Computed values

Ge₅As₃ (No. 221) | PET-OMAD-S (machine-learned potential) | volume of the conventional unit cell 152.5 Å³ | number of formula units Z 1
Co₄PdPt (No. 166) | DFT-PBE (remark: doubtful) | volume of the conventional unit cell (hexagonal axes) 250.0 Å³ | number of atoms in the cell 18
HgCd₃Te₄ (No. 8) | PET-OMat-S+D3(BJ) (machine-learned potential) | volume of the conventional unit cell 557.2 Å³ | number of formula units Z 2 | volume per atom 34.83 Å³
AuKSe (No. 63) | r2SCAN+rVV10 | volume of the conventional unit cell 342.7 Å³ | number of formula units Z 4